Task: estimate the r²SCAN result for amorphous Al0.6Hf0.4O1.46N0.16 on 4H-SiC (remark: a learned potential made the glass).
Answer: density ρ of the insulating film 5.83 g/cm^3 and optical dielectric constant of the insulator 3.47

Q: What does r²SCAN give for Pt5SnSi [P4/mmm]?
A: The V/N is 15.9 Å^3/atom.